crystal; space group; theory; static dielectric constant
AgMnF6; P-1; r²SCAN+U and HSE06; 6.4